Calculated properties

Ca₂H₄Pd (I4/mmm, No. 139); r2SCAN+rVV10; density ρ 3.71 g/cm3; signed distance to the hull of all other phases (positive above) 15 meV/atom; cohesive energy per atom 3.25 eV atom⁻¹
Na2ThF6 (P321); r2SCAN+rVV10; density ρ 5.66 g/cm3; signed distance to the hull of all other phases (positive above) -36 meV/atom; cohesive energy per atom 5.43 eV atom⁻¹
H₆NaRuZr (F4̄3m, No. 216); DFT (r2SCAN); density ρ 4.76 g/cm3; signed distance to the hull of all other phases (positive above) 50 meV/atom; cohesive energy per atom 3.33 eV atom⁻¹; density of states at the Fermi energy 0.40 per eV per atom
CoFeO₄V (Imma, No. 74); DFT (r2SCAN); density ρ 5.21 g/cm3; cohesive energy per atom 5.53 eV atom⁻¹; density of states at the Fermi energy 0.20 per eV per atom